Calculated properties

At the DFT (PBEsol) level, Li2MgY3S6 (lithium magnesium yttrium sulfide) in C2/m shows a cell volume (Z = 2) of 460.9 Å³ and a volume per atom of 19.20 Å³.

At the DFT (PBEsol) level, TiVO4 (titanium vanadium oxide) in I4_1md shows a unit-cell volume (24 atoms) of 240.9 Å³.

According to r2SCAN meta-GGA, intermetallic MnCoSn4 in P4/mcc has a unit-cell volume of 239.3 Å³ and a number of formula units Z of 2.

At the DFT (PBE) level, Rb2ZrSe3 (rubidium zirconium selenide) in Cmc2_1 shows a cell volume V of 864.5 Å³ and a number of formula units Z of 4.

At the PBE+U level, Li6SbFe5O12 in C2 shows a volume of the conventional unit cell (48 atoms) of 506.4 Å³ and a volume per atom of 10.55 Å³.

According to MACE-MPA-0 (machine-learned potential), Zr3TaC4 in Pm-3m has a cell volume (Z = 1) of 100.8 Å³ and a volume per atom of 12.59 Å³.

According to SG4, MoAlN2 (molybdenum aluminum nitride) in I4_1/amd has a unit cell volume of 146.6 Å³, a number of atoms in the cell of 16 and a volume per atom of 9.164 Å³.

At the PBEsol+D3(BJ) level, CsCaN3O6 in R3 shows a volume of the conventional unit cell (hexagonal axes) of 483.4 Å³ and a number of atoms in the cell of 33.

At the PET-OMat-S (machine-learned potential) level, FeIn2Si (iron indium silicide) in P6_3/mmc (remark: doubtful: it relaxed to a cell whose proportions differ from the given one's by over 8%) shows a unit cell volume of 141.3 Å³, a number of formula units Z of 2 and a volume per atom of 17.67 Å³.

According to r2SCAN+rVV10, Mg3Si4O10(O2) in Cc has a unit-cell volume of 913.5 Å³ and a number of formula units Z of 4.

At the DFT-LDA level, Hf4Ge4Se3S in I4mm shows a unit-cell volume of 420.8 Å³, a number of formula units Z of 2 and a volume per atom of 17.54 Å³.

At the r2SCAN meta-GGA level, intermetallic Lu2Rh15In2 in R-3m shows a volume of the conventional unit cell (hexagonal axes) of 913.1 Å³ and a number of atoms in the cell of 57.

According to DFT (PBEsol), TiNbN2 (titanium niobium nitride) in P4/mmm has a volume of the unit cell (Z = 1) of 39.74 Å³ and a volume per atom of 9.935 Å³.

According to HSE06+D3, 2H-WSe2 in P63/mmc has a unit cell volume (6 atoms) of 113.6 Å³.

According to MACE-MPA-0 (machine-learned potential), MnCoPd2Ge8 (manganese cobalt palladium germanide) in I4mm (remark: not the ground state) has a cell volume of 405.2 Å³ and a number of atoms in the cell of 24.

At the HSE06+D3 level, ZnIn2Se4 in P63mc shows a unit cell volume of 354.5 Å³, a number of atoms in the cell of 14 and a volume per atom of 25.32 Å³.

According to r2SCAN meta-GGA, CaLa2PdPt2Sn3 in Amm2 has a unit cell volume (Z = 2) of 419.9 Å³.

According to DFT (PBEsol), Cu2TlS2 (copper thallium sulfide) in I4/mmm has a unit-cell volume of 181.9 Å³ and a number of formula units Z of 2.

At the r2SCAN meta-GGA level, YTiSi (yttrium titanium silicide) in P4/nmm shows a unit cell volume of 123.6 Å³ and a number of formula units Z of 2.

At the DFT (PBEsol) level, HfRuSi (hafnium ruthenium silicide) in Pnma shows a unit cell volume of 186.2 Å³ and a number of atoms in the cell of 12.

According to r2SCAN meta-GGA, Ga5TiO4 in P63/mmc has a cell volume V of 262.0 Å³ and a number of atoms in the cell of 20.

According to DFT (PBEsol), intermetallic Fe2Pt7 in P-31m has a volume of the unit cell of 129.8 Å³ and a number of formula units Z of 1.

At the PBE+D4 level, Al2PAs in P3m1 shows a unit cell volume of 86.21 Å³ and a number of formula units Z of 1.

At the r2SCAN meta-GGA level, intermetallic Ti3Rh2Cd3 in P-62m shows a volume of the conventional unit cell (8 atoms) of 137.5 Å³.

At the r2SCAN+D3(BJ) level, LaAuSTe in R-3m shows a unit-cell volume (hexagonal axes) of 676.2 Å³ and a number of atoms in the cell of 24.

At the r2SCAN+D3(BJ) level, delta-GaSe in P6_3mc shows a unit cell volume (16 atoms) of 391.4 Å³.

According to r2SCAN+U+rVV10, Co(OH)F in R3m has a unit cell volume (hexagonal axes) of 121.8 Å³ and a number of formula units Z of 3.

According to r2SCAN meta-GGA, intermetallic ScHfPd2 in P4/mmm has a volume of the conventional unit cell (Z = 1) of 72.08 Å³.

According to HSE03, NiRhCo8 in P4/m has a unit-cell volume of 118.2 Å³, a number of formula units Z of 1 and a volume per atom of 11.82 Å³.

According to r2SCAN, at 300 K with vibrations, ZrSiS in P4/nmm has a volume of the conventional unit cell (Z = 2) of 103.6 Å³.

At the r2SCAN meta-GGA level, intermetallic Y2NiPt3Ga4 in P-4m2 shows a unit-cell volume of 178.5 Å³ and a number of formula units Z of 1.

At the r2SCAN+D4 level, GeBrCl in P3m1 shows a cell volume V (3 atoms) of 83.85 Å³.